Simulation summary

compound	symmetry	theory	result
NbGaPbO5	C2/c, no. 15	r2SCAN + spin-orbit coupling	spin splitting ΔEVB 0.00 meV; linear spin-splitting coefficient for holes 0.00 eV Å; SOC-induced conduction-band spin splitting 0.00 meV; linear spin-splitting coefficient of the conduction band 0.00 eV Å
Ti3Cd2O8	C2/m, no. 12	r2SCAN + spin-orbit coupling	spin splitting ΔEVB 0.00 meV; linear spin-splitting coefficient for holes 0.00 eV Å; SOC-induced conduction-band spin splitting 0.00 meV; linear spin-splitting coefficient of the conduction band 0.00 eV Å
Cs2As2OF10	P21/m, no. 11	r2SCAN + spin-orbit coupling	spin splitting ΔEVB 0.00 meV; linear spin-splitting coefficient for holes 0.00 eV Å; SOC-induced conduction-band spin splitting 0.00 meV; linear spin-splitting coefficient of the conduction band 0.00 eV Å
AuK4HCl2	P2/m, no. 10	r2SCAN + spin-orbit coupling	spin splitting ΔEVB 0.00 meV; linear spin-splitting coefficient for holes 0.00 eV Å; SOC-induced conduction-band spin splitting 0.00 meV; linear spin-splitting coefficient of the conduction band 0.00 eV Å
Ba2PbO6H6	R-3, no. 148	r2SCAN + spin-orbit coupling	spin splitting ΔEVB 0.00 meV; linear spin-splitting coefficient for holes 0.00 eV Å; SOC-induced conduction-band spin splitting 0.00 meV; linear spin-splitting coefficient of the conduction band 0.00 eV Å
BeCdTe2	P-4m2, no. 115	r2SCAN + spin-orbit coupling	spin splitting ΔEVB 0.00 meV; linear spin-splitting coefficient for holes 0.07 eV Å; SOC-induced conduction-band spin splitting 4 meV; linear spin-splitting coefficient of the conduction band 0.18 eV Å
Ga2I3	P21/c	r2SCAN + spin-orbit coupling	spin splitting ΔEVB 0.00 meV; linear spin-splitting coefficient for holes 0.00 eV Å; SOC-induced conduction-band spin splitting 0.00 meV; linear spin-splitting coefficient of the conduction band 0.00 eV Å
BiCaO3	C2/m, no. 12	r2SCAN + spin-orbit coupling	spin splitting ΔEVB 0.00 meV; linear spin-splitting coefficient for holes 0.00 eV Å; SOC-induced conduction-band spin splitting 0.00 meV; linear spin-splitting coefficient of the conduction band 0.00 eV Å
alpha-BaZrP2O8	-	r2SCAN + spin-orbit coupling	spin splitting ΔEVB 0.00 meV; linear spin-splitting coefficient for holes 0.00 eV Å; SOC-induced conduction-band spin splitting 0.00 meV; linear spin-splitting coefficient of the conduction band 0.00 eV Å
K3P11	Pbcn, no. 60	r2SCAN + spin-orbit coupling	spin splitting ΔEVB 0.00 meV; linear spin-splitting coefficient for holes 0.00 eV Å; SOC-induced conduction-band spin splitting 0.00 meV; linear spin-splitting coefficient of the conduction band 0.00 eV Å
C24H26N2O2Si2	P-1, no. 2	r2SCAN + spin-orbit coupling	spin splitting ΔEVB 0.00 meV; linear spin-splitting coefficient for holes 0.00 eV Å; SOC-induced conduction-band spin splitting 0.00 meV; linear spin-splitting coefficient of the conduction band 0.00 eV Å
NbOIBr	C2, no. 5	r2SCAN + spin-orbit coupling	spin splitting ΔEVB 10 meV; linear spin-splitting coefficient for holes 0.15 eV Å; SOC-induced conduction-band spin splitting 8 meV; linear spin-splitting coefficient of the conduction band 0.10 eV Å
Cs2RbHgH5	I4/mcm	r2SCAN + spin-orbit coupling	spin splitting ΔEVB 0.00 meV; linear spin-splitting coefficient for holes 0.00 eV Å; SOC-induced conduction-band spin splitting 0.00 meV; linear spin-splitting coefficient of the conduction band 0.00 eV Å
CdBa3Sb2O9	P-3m1, no. 164	r2SCAN + spin-orbit coupling	spin splitting ΔEVB 0.00 meV; linear spin-splitting coefficient for holes 0.00 eV Å; SOC-induced conduction-band spin splitting 0.00 meV; linear spin-splitting coefficient of the conduction band 0.00 eV Å
AgGe2O6As	C2/c, no. 15	r2SCAN + spin-orbit coupling	spin splitting ΔEVB 0.00 meV; linear spin-splitting coefficient for holes 0.00 eV Å; SOC-induced conduction-band spin splitting 0.00 meV; linear spin-splitting coefficient of the conduction band 0.00 eV Å
ZrSrSi2O7	C2, no. 5	r2SCAN + spin-orbit coupling	spin splitting ΔEVB 0.00 meV; SOC-induced conduction-band spin splitting 0.00 meV; linear spin-splitting coefficient of the conduction band 0.07 eV Å